* Nb3Mo5 [Imm2]: r2SCAN meta-GGA unscreened free-electron (Drude) plasma energy 6.99 eV, lowest unscreened intraband plasma energy over electric-field directions 6.08 eV, energy of the lowest plasmon mode 11.12 eV, −ε1/ε2 at 633 nm 0.12, solar-weighted absorptance of an optically thick sample 32 %, luminous transmittance T_lum for a 10 nm thin film 14 %
* CaW2B6 [Immm]: r2SCAN meta-GGA unscreened free-electron (Drude) plasma energy 4.62 eV, lowest unscreened intraband plasma energy over electric-field directions 4.11 eV, energy of the lowest plasmon mode 20.90 eV, solar-weighted absorptance of an optically thick sample 47 %, luminous transmittance T_lum for a 10 nm thin film 33 %, width of the hyperbolic frequency range 0.00 eV
* PdCo2Zr2Hf5 [#127]: r2SCAN meta-GGA unscreened free-electron (Drude) plasma energy 2.68 eV, lowest unscreened intraband plasma energy over electric-field directions 2.02 eV, energy of the lowest plasmon mode 13.42 eV, solar-weighted absorptance of an optically thick sample 42 %, luminous transmittance T_lum for a 10 nm thin film 21 %, width of the hyperbolic frequency range 0.00 eV
* Y6GaTe3Se2 [C2/m]: r2SCAN+rVV10 unscreened free-electron (Drude) plasma energy 3.72 eV, lowest unscreened intraband plasma energy over electric-field directions 2.98 eV, energy of the lowest plasmon mode 15.88 eV, solar-weighted absorptance of an optically thick sample 60 %, luminous transmittance T_lum for a 10 nm thin film 52 %, width of the hyperbolic frequency range 0.14 eV